Simulation summary

crystal & space group & functional & d$_{min}$(P–first shell) [Å] & distance from phosphorus to the furthest atom in its first coordination sphere [Å] \\
\hline
In$_{3}$Hg$_{3}$As$_{2}$PSe$_{3}$ & Cm & r²SCAN & 2.484 & 2.563 \\